formula, symmetry, system, theory, result
Sr4Mg3Ag, P4/mmm, "(001) face, Mg termination above Sr, Mg, Sr and Mg", r2SCAN meta-GGA, work function 3.31 eV
LaMgPdSi2, I-4m2, -, r2SCAN meta-GGA, absorptive part of the interband relative permittivity at 3 eV 15; absorptive part of the interband relative permittivity at 5 eV 9.6
V2WMoC3, Cm, -, r2SCAN meta-GGA, enthalpy of formation -0.32 eV per atom
CaLa2Cu, P4mm, -, HISS, theoretical Eg 0.00 eV
holmium cobaltite, P21/m, temperature: 300, "Boltzmann equation in PET-OMat, on a structure that the potential relaxed and DFT didn't", "mean phonon thermal conductivity κph at room temperature from the Peierls-Boltzmann equation with a learned interatomic potential 16.46 W/m·K; MLIP-BTE lattice thermal conductivity κL in the best-conducting direction at room temperature 22.32 W/m·K; min. principal κL (300 K, BTE, MLIP) 5.96 W/m·K; κph anisotropy ratio (max/min, 300 K, MLFF + BTE) 3.75; orientation-averaged phonon thermal conductivity at room temperature excluding phonon-isotope scattering (BTE with MLIP force constants) 16.47 W/m·K; avg. phonon linewidth/frequency (300 K, BTE, ML potential) 0.82 %"
AuInSe2, I-42m, -, r2SCAN+rVV10, in-plane electron effective mass m*ab 0.42 m0; electron effective mass along [001] 0.41 m0
In4P3As, R-3m, -, MACE-MPA-0 (machine-learned potential), softest optical mode frequency at q = 0 (negative if unstable) 54.19 cm⁻¹
LaNiSi2, R-3m, -, r2SCAN meta-GGA, bulk modulus B0 116 GPa